First-principles data

crystal; symmetry; functional; total magnetic moment per formula unit [μB]
AlCu₂Ba; R-3m; r²SCAN; 0.00